First-principles data

## TbScSe2 (space group R-3m)
DFT (r2SCAN) results
G: 40 GPa
Young's modulus (Y): 104 GPa